PBEsol+DMFT predicts that CrC (I41/amd) (on the lattice of CrB) (remark: doubtful: a control may not isolate what it is meant to, or may not be quite as described) has a Sommerfeld coefficient γ of 7.224 mJ/(mol K²). PBEsol+DMFT gives Ti2FeSn3 (Cmmm) (remark: not the ground state) a Sommerfeld coefficient γ of 32.826 mJ/(mol K²). Measurements on TiSi2 (face-centred orthorhombic, Fddd) find a Sommerfeld coefficient of 3.36 mJ/(mol K²) (single crystal, low-temperature heat capacity). PBEsol+DMFT predicts that C49 titanium disilicide (TiSi2) (Cmcm) has a Sommerfeld coefficient γ of 1.812 mJ/(mol K²). PBEsol+DMFT gives FeCuGe (Cmcm) (cell parameters taken from FeCuSi) a Sommerfeld coefficient γ of 13.914 mJ/(mol K²). PBEsol+DMFT predicts that NiAlP (F-43m) has a Sommerfeld coefficient γ of 1.314 mJ/(mol K²). PBEsol+DMFT predicts that CrIrSe (Cmcm) has a Sommerfeld coefficient γ of 3.957 mJ/(mol K²). PBEsol+DMFT predicts that Zr4HfTaMo2C8 (C2/m) (-1% (001) biaxial strain) has a Sommerfeld coefficient γ of 13.09 mJ/(mol K²). PBEsol+DMFT gives LaCoAl (C2/m) a Sommerfeld coefficient γ of 6.990 mJ/(mol K²).